Calculated properties

formula, symmetry, system, method, volume per atom [Å3/atom]
tetragonal LaTi2Rh2, I4/mmm, -, DFT-PBEsol, 19
trigonal InGa5P3Sb3, P3m1, at 2 GPa, PET-MAD-S 1.6+D3(BJ) (machine-learned potential), 24